Computed values

Calculations on Sc2BiO2 [I4/mmm] with SevenNet-0 (machine-learned potential) yield a unit cell volume of 179.5 Å³ and a number of formula units Z of 2.
Calculations on MgZn2SSe2 [Imm2] with PET-OMat-S+D3(BJ) (machine-learned potential) yield a unit cell volume of 270.6 Å³ and a number of formula units Z of 2.
With r2SCAN, we obtain for RhPt9Sn2 [P4/mmm] a unit cell volume (Z = 1) of 190.9 Å³.
With PET-OMAD-S (machine-learned potential), we obtain for GeSi5C5Sn [R3] a unit cell volume (hexagonal axes, Z = 3) of 453.7 Å³ and a volume per atom of 12.60 Å³.